With PBEsol+DMFT, we obtain for orthorhombic MnCoGe a maximum PM-phase persistent d-shell moment of 2.972 μ_B and a largest instantaneous d-shell moment m_inst of 3.254 μ_B. Calculations on interstitial Li in rock-salt SrSe [Fm-3m] with r2SCAN+rVV10 with HSE06 band edges yield a transition level ε(0/+1) measured from the VBM of 3.02 eV and a transition level ε(0/+1) measured down from the CBM of 0.05 eV. With r²SCAN, we obtain for Mg5Au6Ga [Immm] an elastic constant C44 of 51.1 GPa, an elastic constant C55 of 13.0 GPa and an elastic constant C66 of 52.2 GPa. With r²SCAN, we obtain for ZnBeSe2 [Pna21] an incompressibility of 72 GPa. Calculations on amorphous Ge29Ga6Te65 with r2SCAN+D3 (remark: a learned potential made the glass) yield a calculated band gap excluding tail states of 0.910 eV. Calculations on MgCu4In [F-43m] with LDA (remark: doubtful: it includes the strain energy of another functional's geometry) yield a heat of formation of -0.12 eV atom⁻¹. With r²SCAN, we obtain for Zr10AuBi6 [P-31m] an electric field gradient Vzz at Bi of 14.1 ×10²¹ V/m², an asymmetry parameter of the electric field gradient at Bi of 0.51, a magnitude of the Bi quadrupole coupling constant of 144 MHz and a highest NQR transition frequency for Bi of 23.5 MHz. Calculations on LaZrAs2 [R-3m] with r²SCAN (remark: metallic, and in good metals electrons carry most of the heat) yield a carrier thermal conductivity at room temperature according to the Wiedemann–Franz law of 28 W/mK, a B/G of 1.69, a speed of longitudinal sound waves of 5.12 km/s, a transverse sound velocity of 2.95 km/s, a Debye-averaged speed of sound of 3.27 km/s, a θD of 336 K and a κ_min of 0.73 W/mK.